First-principles data

We ran ensemble Monte Carlo (on r2SCAN's valleys corrected by HSE06) on defect chalcopyrite Al2ZnTe4 and found that its fall of the electrons' velocity between the field of its maximum and twice that field is 12 %, its maximum drift velocity of electrons is 0.69 10⁷ cm/s, its field at which electrons reach 90% of their maximum velocity is 67 kV/cm, its electron mobility along the field by Monte Carlo is 150 cm²/(V s), its mean energy of electrons at 100 kV/cm is 0.174 eV and its mean velocity of electrons over their first 50 nm at 100 kV/cm is 0.73 10⁷ cm/s.
We ran r²SCAN on Nb2Sr2O7 in Cmcm (spin polarisation off) and found that its calculated least direct gap is 2.85 eV. As measured, Nb2Sr2O7 (layered perovskite, Cmc21) has a band gap of 3.9 eV.
We ran r²SCAN on Ca2PdGa12 in P4/mmm and found that its wavelength (dip in reflectance) is 690 nm and its reflectance (dip in reflectance) is 58 %.
We ran LDA on a 2D sheet of TiCu2Te3 in P2_1/m (number of layers: 1) and found that its density of states within about 0.2 eV of the Fermi level is 0.250 states/eV per atom.
We ran r²SCAN on In4SrBa8N in I4/m and found that its shear modulus is 10.2 GPa, its Young's modulus is 25.9 GPa, its Poisson ratio is 0.27, its density is 4.76 g/cm³, its hydrostatic bulk modulus is 18.7 GPa and its universal anisotropy index is 0.46.
We ran PET-OMat-S+D3(BJ) (machine-learned potential) on CdCu2GeTeSe3 in Cm (on the lattice of MgCu2GeTeSe3) (remark: without LO-TO splitting) and found that its highest zone-center phonon frequency is 266 cm⁻¹.
We ran r2SCAN+U on NpEuBa2O6 in P-1 and found that its volume is 16.9 Å³ per atom.
We ran r2SCAN+rVV10 on Bi2Y4AsS in P2/m and found that its quadrupole coupling size (S) is 2.35 MHz and its highest NQR line (S) is 1.29 MHz.
We ran r²SCAN on Al4In2P5As in P3m1 (fixed Ga2Al4P5As cell) and found that its lowest optical phonon at the zone centre (negative if imaginary) is 38.95 cm⁻¹, its mean electronic relative permittivity is 7.952, its long-wavelength refractive index (mean over directions) is 2.820 and its birefringence (extraordinary less ordinary index) is 0.034.
When Ca6Te5Se in C2/m is calculated with r2SCAN + spin-orbit coupling, the undoped conductivity over relaxation time (900 K) is 0.00023 ×10¹⁸ per Ω m s.
When IrBiRa2O6 in Fm-3m is calculated with r²SCAN, the calculated band gap with spin-orbit coupling is 0.00 eV.
When CuPtSr3 in P2_1/m is calculated with r²SCAN, the elastic constant (C44) is 19.0 GPa, the elastic constant (C55) is 11.7 GPa, the elastic constant (C66) is 13.2 GPa, the elastic constant (C15) is 10.7 GPa, the elastic constant (C25) is -4.5 GPa and the elastic constant (C35) is -1.2 GPa.
When Sn3CoFe2 in Cmmm is calculated with r²SCAN, the colour CIELAB (L*) is 77, the colour CIELAB (a*) is 1, the colour CIELAB (b*) is 3 and the colour CIELAB (C*) is 3.
We ran r²SCAN on PtTeO in P4/mmm and found that its bulk modulus is 141 GPa.
We ran r2SCAN+rVV10 on rhombohedral Bi2Te2Se(0001) on top of rhombohedral Sb2Te3(0001) and found that its work of separation is 0.32 J/m² and its shortest distance across is 3.92 Å.
We ran r2SCAN + spin-orbit coupling on TaSb2 in C2/m (remark: The undoped crystal's own electrons and holes change the coefficient by 10 μV/K or more up to 10²⁰ per cm³ at 300 K, up to 10²¹ at 600 K and up to 10²¹ at 900 K, and the second set's often at heavier doping and lower temperature too. Those values, of which some even have their sign reversed, hang on the overlap, and on giving electrons and holes the same relaxation time. HSE06 gives these bands no gap) and found that its undoped Seebeck coefficient (third, 300 K) is -15 μV/K, its undoped Seebeck coefficient (third, 600 K) is -24 μV/K and its undoped Seebeck coefficient (third, 900 K) is -21 μV/K.